r2SCAN with HSE06 band edges gives Li on Si's site in 4H-SiC (P63mc) (site 2a at 0 0 0) (remark: further charges may be stable) an E_ZPL (hole capture, initial charge -2) of 1.76 eV, a Franck–Condon shift for hole capture at charge -2 of 0.23 eV, an average phonon energy ⟨ħω⟩ for hole trapping at a defect of charge -2 of 75 meV, a lower-bound estimate of the Huang–Rhys parameter S for hole trapping in charge state -2 of 3.1, a classical barrier ΔEb for non-radiative hole capture in the -2 charge state of 2.52 eV and a PL peak position for radiative hole capture by the -2 charge state of 1.53 eV.

r2SCAN+rVV10 with HSE06 band edges predicts that Se vacancy in Sr4Se3S (P4/mmm) (site 1c at 0.5 0.5 0) (remark: further charges may be stable) has an E_ZPL (electron capture, initial charge +2) of 1.78 eV, an E_rel (e⁻ capture at q = +2) of 0.51 eV, an average phonon energy for electron capture in charge state +2 of 17 meV, a lower bound to the Huang-Rhys S factor for electron capture at a centre in charge state +2 of 30.2, a classical barrier for electron capture by multiphonon emission at a center of charge +2 of 0.79 eV and an Eem (radiative e⁻ capture, initial charge +2) of 1.27 eV.

r2SCAN+rVV10 with HSE06 band edges predicts that Cl on S's site in AuAsS (Pca21) has an E_ZPL (hole capture, initial charge 0) of 0.52 eV, a Franck–Condon shift for hole capture at charge 0 of 0.40 eV, an average phonon energy ⟨ħω⟩ for hole trapping at a defect of charge 0 of 11 meV, a lower-bound estimate of the Huang–Rhys parameter S for hole trapping in charge state 0 of 35.0 and a classical barrier ΔEb for non-radiative hole capture in the 0 charge state of 0.01 eV.

r2SCAN with HSE06 band edges gives an Al vacancy (V_Al) in tetragonal MoAl2O6 (P4_2/mnm, no. 136) an E_ZPL (hole capture, initial charge 0) of 1.16 eV and a classical barrier ΔEb for non-radiative hole capture in the 0 charge state of 0.00 eV.

r2SCAN with HSE06 band edges gives Mg-site Li (Li_Mg) in tetragonal Ga2MgSiN4 (I-42m, no. 121) (remark: further charges may be stable) an E_ZPL (electron capture, initial charge 0) of 3.15 eV, an E_rel (e⁻ capture at q = 0) of 0.77 eV, an average phonon energy for electron capture in charge state 0 of 69 meV, a lower bound to the Huang-Rhys S factor for electron capture at a centre in charge state 0 of 11.2, a classical barrier for electron capture by multiphonon emission at a center of charge 0 of 1.82 eV and an Eem (radiative e⁻ capture, initial charge 0) of 2.37 eV.

r2SCAN+rVV10 with HSE06 band edges predicts that an interstitial H atom (H_i) in monoclinic Ba2GeAs2 (P2_1/c, no. 14) has an E_ZPL (electron capture, initial charge +1) of 0.54 eV and an E_rel (e⁻ capture at q = +1) of 0.47 eV.

r2SCAN with HSE06 band edges gives In-site Mn (Mn_In) in monoclinic In5RbS8 (C2/m, no. 12) (site 4i at 0.15 0 0.42) an E_ZPL (hole capture, initial charge -1) of 1.30 eV.

r2SCAN+rVV10 with HSE06 band edges predicts that Cl on S's site in PtP2S6 (C2) (site 4c at 0.24 -0.0 0.76) has an E_ZPL (electron capture, initial charge +1) of 1.17 eV, an E_rel (e⁻ capture at q = +1) of 0.46 eV, an average phonon energy for electron capture in charge state +1 of 30 meV, a lower bound to the Huang-Rhys S factor for electron capture at a centre in charge state +1 of 15.2, a classical barrier for electron capture by multiphonon emission at a center of charge +1 of 0.28 eV and an Eem (radiative e⁻ capture, initial charge +1) of 0.71 eV.

r2SCAN+rVV10 with HSE06 band edges gives S on Cd's site in Cd4Se3S (Pmn21) (site 2a at 0 0.83 0.48) (remark: further charges may be stable) an E_ZPL (electron capture, initial charge +1) of 1.23 eV, an E_rel (e⁻ capture at q = +1) of 0.46 eV, an average phonon energy for electron capture in charge state +1 of 25 meV, a classical barrier for electron capture by multiphonon emission at a center of charge +1 of 0.32 eV, an Eem (radiative e⁻ capture, initial charge +1) of 0.77 eV and an emission FWHM at 300 K for electron capture in charge state +1 of 0.38 eV.

r2SCAN+rVV10 with HSE06 band edges gives interstitial Br (Br_i) in α-titanium nitride bromide (Pmmn, no. 59) an E_ZPL (hole capture, initial charge -1) of 0.89 eV and a classical barrier ΔEb for non-radiative hole capture in the -1 charge state of 0.00 eV.

r2SCAN with HSE06 band edges predicts that a Se vacancy (V_Se) in monoclinic HgAg2GeSeS3 (Cm, no. 8) (remark: further charges may be stable) has an E_ZPL (hole capture, initial charge +1) of 0.84 eV, a Franck–Condon shift for hole capture at charge +1 of 0.63 eV, an average phonon energy ⟨ħω⟩ for hole trapping at a defect of charge +1 of 16 meV, a lower-bound estimate of the Huang–Rhys parameter S for hole trapping in charge state +1 of 38.0 and a classical barrier ΔEb for non-radiative hole capture in the +1 charge state of 0.02 eV.

r2SCAN+rVV10 with HSE06 band edges gives antisite Se on the Bi sublattice (Se_Bi) in rhombohedral Bi2Se2S (R3m, no. 160) (site 3a at 0 0 0) (remark: further charges may be stable) an E_ZPL (electron capture, initial charge 0) of 0.58 eV, an E_rel (e⁻ capture at q = 0) of 0.53 eV, an average phonon energy for electron capture in charge state 0 of 13 meV, a lower bound to the Huang-Rhys S factor for electron capture at a centre in charge state 0 of 39.9 and a classical barrier for electron capture by multiphonon emission at a center of charge 0 of 0.00 eV.